compound  space group  functional  result
Sr3NbAs3O  Pnma  r2SCAN+rVV10  mean atoms-in-molecules (AIM) basin volume for Sr 20.1 Å3; mean atoms-in-molecules (AIM) basin volume for Nb 16.6 Å3; mean atoms-in-molecules (AIM) basin volume for As 42.2 Å3; mean atoms-in-molecules (AIM) basin volume for O 17.4 Å3
Mg5HfIr6  Cmmm  DFT-r2SCAN  mean atoms-in-molecules (AIM) basin volume for Mg 4.8 Å3; mean atoms-in-molecules (AIM) basin volume for Hf 11.5 Å3; mean atoms-in-molecules (AIM) basin volume for Ir 24.4 Å3
CaYAu2  Amm2  DFT-r2SCAN  mean atoms-in-molecules (AIM) basin volume for Ca 13.8 Å3; mean atoms-in-molecules (AIM) basin volume for Y 16.9 Å3; mean atoms-in-molecules (AIM) basin volume for Au 33.2 Å3
C2H6N6  P21/c  r2SCAN+rVV10  mean atoms-in-molecules (AIM) basin volume for C 6.5 Å3; mean atoms-in-molecules (AIM) basin volume for H 4.2 Å3; mean atoms-in-molecules (AIM) basin volume for N 12.6 Å3
Sc3Zr3TaN8  R-3m  DFT-r2SCAN  mean atoms-in-molecules (AIM) basin volume for Sc 9.0 Å3; mean atoms-in-molecules (AIM) basin volume for Zr 11.1 Å3; mean atoms-in-molecules (AIM) basin volume for Ta 9.5 Å3; mean atoms-in-molecules (AIM) basin volume for N 14.2 Å3
C2H4N3O4PZn  Pca21  r2SCAN+rVV10  mean atoms-in-molecules (AIM) basin volume for Zn 11.2 Å3; mean atoms-in-molecules (AIM) basin volume for C 8.3 Å3; mean atoms-in-molecules (AIM) basin volume for P 2.8 Å3; mean atoms-in-molecules (AIM) basin volume for O 16.4 Å3; mean atoms-in-molecules (AIM) basin volume for N 15.1 Å3; mean atoms-in-molecules (AIM) basin volume for H 3.5 Å3
Hf2Pt9Sb  P4/mmm  DFT-r2SCAN  mean atoms-in-molecules (AIM) basin volume for Hf 11.3 Å3; mean atoms-in-molecules (AIM) basin volume for Pt 17.5 Å3; mean atoms-in-molecules (AIM) basin volume for Sb 15.9 Å3
Ba2Pd6CuGe  C2/m  DFT-r2SCAN  mean atoms-in-molecules (AIM) basin volume for Ba 25.8 Å3; mean atoms-in-molecules (AIM) basin volume for Pd 21.5 Å3; mean atoms-in-molecules (AIM) basin volume for Cu 16.2 Å3; mean atoms-in-molecules (AIM) basin volume for Ge 16.8 Å3
PbUTaS6  P-31c  r2SCAN+rVV10  mean atoms-in-molecules (AIM) basin volume for Pb 24.4 Å3; mean atoms-in-molecules (AIM) basin volume for U 18.3 Å3; mean atoms-in-molecules (AIM) basin volume for Ta 12.0 Å3; mean atoms-in-molecules (AIM) basin volume for S 28.6 Å3
Sc6IrCu5  Cmmm  DFT-r2SCAN  mean atoms-in-molecules (AIM) basin volume for Sc 11.2 Å3; mean atoms-in-molecules (AIM) basin volume for Ir 28.4 Å3; mean atoms-in-molecules (AIM) basin volume for Cu 21.5 Å3
InGe6Te8  R-3  r2SCAN+rVV10  mean atoms-in-molecules (AIM) basin volume for In 19.3 Å3; mean atoms-in-molecules (AIM) basin volume for Ge 22.5 Å3; mean atoms-in-molecules (AIM) basin volume for Te 37.3 Å3
LaAc5P6  C2/m  r2SCAN+rVV10  mean atoms-in-molecules (AIM) basin volume for La 23.1 Å3; mean atoms-in-molecules (AIM) basin volume for Ac 26.1 Å3; mean atoms-in-molecules (AIM) basin volume for P 35.5 Å3